Calculated properties

- TaV<sub>5</sub>CrGa (Pmm2): DFT (r2SCAN) density of states within about 0.4 eV of the Fermi level 1.020 states/eV per atom, shear modulus (Hill average) 77.36 GPa, Young's modulus (Hill average) 205.2 GPa, energy of mixing from V6CrGa and Ta6CrGa in the Pm-3 structure 38.96 meV/atom, Poisson's ratio (Hill average) 0.326, longitudinal speed of sound in a polycrystal 5.968 km/s
- violet tungsten oxide (P2/m), +1.5% biaxial strain parallel to (001), zero out-of-plane strain: HSE12 density of states within about 0.4 eV of the Fermi level 0.139 states/eV per atom, energy relative to the unstrained cell 10.48 meV/atom, mean in-plane stress, positive in tension 8.412 GPa
- Sc<sub>3</sub>GaO (Pmmm): DFT (r2SCAN) density of states within about 0.4 eV of the Fermi level 0.513 states/eV per atom, shear modulus (Hill average) 35.32 GPa, Young's modulus (Hill average) 94.70 GPa, Poisson's ratio (Hill average) 0.341, longitudinal speed of sound in a polycrystal 5.787 km/s, transverse speed of sound in a polycrystal 2.845 km/s
- Pd<sub>3</sub>In (Pm-3m), Sn incorporated on the In sublattice (SnIn), sublattice concentration 1/8: r²SCAN+SOC density of states within about 0.4 eV of the Fermi level 0.685 states/eV per atom
- LaAu<sub>4</sub>Ag (F-43m): DFT (PBEsol) density of states within about 0.4 eV of the Fermi level 0.493 states/eV per atom
- Ir<sub>4</sub>CuNi<sub>3</sub> (Fmm2): DFT (r2SCAN) density of states within about 0.4 eV of the Fermi level 1.229 states/eV per atom
- Pt<sub>3</sub>Ni<sub>4</sub>Ge<sub>4</sub> (P3m1), neutral vacant Ni site (VNi) (next to 6 Ge, 3 Ni and 4 Pt), 33-atom host supercell: BEEF-vdW density of states within about 0.4 eV of the Fermi level 0.468 states/eV per atom
- TaV<sub>2</sub>Ge<sub>6</sub> (C222), Mo incorporated on the vanadium sublattice (Mo<sub>V</sub>), sublattice concentration 1/8: DFT (PBEsol) density of states within about 0.4 eV of the Fermi level 0.450 states/eV per atom
- Zr<sub>6</sub>FeAl<sub>2</sub> (P-62m): AM05 density of states within about 0.4 eV of the Fermi level 1.091 states/eV per atom
- Ba<sub>2</sub>AgIn<sub>3</sub>Sn<sub>4</sub> (P-4m2), neutral Ag-on-In antisite defect (AgIn) (5-fold site), 30-atom host supercell: BEEF-vdW density of states within about 0.4 eV of the Fermi level 0.381 states/eV per atom
- HfNiGe (Pnma), on the lattice of TiNiGe: vdW-DF-cx density of states within about 0.4 eV of the Fermi level 0.355 states/eV per atom
- Mg2Ir2Si (P4/mbm), neutral Si vacancy, 40-atom cell: HISS density of states within about 0.4 eV of the Fermi level 0.220 states/eV per atom
- Al3S4 (Fd-3m): HISS density of states within about 0.4 eV of the Fermi level 0.206 states/eV per atom
- Hf2Zr3Se4Te6 (Cm): rVV10 density of states within about 0.4 eV of the Fermi level 0.286 states/eV per atom
- Ti<sub>2</sub>MoC<sub>2</sub>Si (P-6m2): hybrid DFT (HSE06) density of states within about 0.4 eV of the Fermi level 0.325 states/eV per atom
- Sc4PtIn3 (P4/mmm): HSEsol density of states within about 0.4 eV of the Fermi level 0.561 states/eV per atom
- Hf<sub>4</sub>Ir<sub>3</sub>Rh<sub>3</sub> (Cmmm), 1/1 superlattice: DFT (LDA) density of states within about 0.4 eV of the Fermi level 0.689 states/eV per atom
- Ge<sub>5</sub>Si<sub>4</sub>C (Imm2): r²SCAN+SOC (remark: doubtful: the average over energy may be far from the value at the Fermi level itself, and can even change the other way) density of states within about 0.4 eV of the Fermi level 0.056 states/eV per atom
- ZrNi<sub>6</sub>Al (P4/mmm), neutral vacant Zr site (VZr), 32-atom host supercell: MS-PBEl density of states within about 0.4 eV of the Fermi level 0.600 states/eV per atom, spin polarisation near the Fermi level -47.69 %, net spin moment of the cell 5.732 μB, largest spin moment on one atom 0.365 μB
- La<sub>3</sub>Rh<sub>2</sub>Ag<sub>2</sub>Ge<sub>4</sub> (Immm), Pt incorporated on the Ag sublattice (PtAg), sublattice concentration 1/6: DFT (r2SCAN) density of states within about 0.4 eV of the Fermi level 0.585 states/eV per atom
- InGaSb<sub>2</sub> (R3m): DFT (r2SCAN) density of states within about 0.4 eV of the Fermi level 0.045 states/eV per atom
- La<sub>5</sub>Ru<sub>2</sub>Zn (Fmmm), neutral vacant Zn site (VZn), 32-atom host supercell: hybrid DFT (HSE06) density of states within about 0.4 eV of the Fermi level 0.777 states/eV per atom
- Mg<sub>7</sub>Au<sub>2</sub>In (I4/mmm), neutral vacant Mg site (VMg) (2-fold site), 50-atom host supercell: GAM (remark: doubtful: a label or description may not fit the structure that was computed) density of states within about 0.4 eV of the Fermi level 0.374 states/eV per atom
- CoNi<sub>2</sub>Cu<sub>3</sub>Sn<sub>6</sub> (R-3): SOGGA density of states within about 0.4 eV of the Fermi level 0.496 states/eV per atom, energy of mixing from NiCuSn2 and CoCuSn2 in the P-3m1 structure 0.798 meV/atom